Calculated properties

Compound, Space group, Case, Theory, Remark, Result
V2Se3, -, sheet, PBEsol, -, WF 4.98 eV
Fe4TmB, "P6/mmm, #191", -, the free ion's multiplets, -, theoretical free-ion effective moment per f ion at 300 K 7.6 Bohr magnetons
Nd2SiS5, "P2_1/c, #14", -, HSE06, 4f levels left out, calculated minimum direct band gap 3.48 eV; calculated energy gap including spin-orbit interaction 3.27 eV
MgLa4Ge2, "Cc, #9", -, r2SCAN, -, shortest Mg–Ge distance 2.89 angstrom; shortest La–Ge distance 3.06 angstrom